| formula | space group | method | result |
|---|---|---|---|
| BaSr4Ca3 | P4/mmm | r²SCAN | cohesive energy 1.90 eV/atom; density 2.44 g/cm³ |
| Na₃CeNp₂Te₆ | C2/m | r2SCAN+rVV10 | cohesive energy 4.13 eV/atom; density 6.08 g/cm³ |
| CsNa2H2F | Immm | AFQMC | cohesive energy 2.601 eV/atom |
| Ba₄MgCd | P4/mmm | r²SCAN | cohesive energy 1.97 eV/atom; density 3.88 g/cm³ |
| Na2PaNpN4 | P2/m | r²SCAN | cohesive energy 5.27 eV/atom; density 7.76 g/cm³; formation energy with spin-orbit coupling -1.282 eV/atom |
| LiNp₂I₈ | P1̄ | r2SCAN+rVV10 | cohesive energy 3.32 eV/atom; density 5.32 g/cm³ |
| SrZnAsH | P3m1 | AFQMC | cohesive energy 2.881 eV/atom |
| Ba12Ag6Ga | Im-3 | r²SCAN | cohesive energy 2.52 eV/atom; density 4.95 g/cm³ |
| Sr4CaZn | P4/mmm | r²SCAN | cohesive energy 1.83 eV/atom; density 2.84 g/cm³ |
| BaLa₂Ir | R3m | r²SCAN | cohesive energy 4.75 eV/atom; density 6.18 g/cm³ |
| Ba₄Pd₂Zn₃ | C2/m | r²SCAN | cohesive energy 2.68 eV/atom; density 5.83 g/cm³ |
| Cs₂CdNp₃S₈ | Cm | r2SCAN+rVV10 | cohesive energy 4.61 eV/atom; density 4.82 g/cm³; formation energy with spin-orbit coupling -1.606 eV/atom |
| Ba₄Sr₂Pd | C2/m | r²SCAN | cohesive energy 2.47 eV/atom; density 3.54 g/cm³ |
| HgP2 | Pna21 | r²SCAN | cohesive energy 2.42 eV/atom; density 6.30 g/cm³; formation energy with spin-orbit coupling -0.036 eV/atom |
| Cu₂U₃Se₇ | P6₃ | r²SCAN | cohesive energy 4.74 eV/atom; density 8.52 g/cm³; formation energy with spin-orbit coupling -1.247 eV/atom |
| LaAu₂F₈ | I422 | r²SCAN | cohesive energy 3.89 eV/atom; density 6.22 g/cm³; formation energy with spin-orbit coupling -2.283 eV/atom |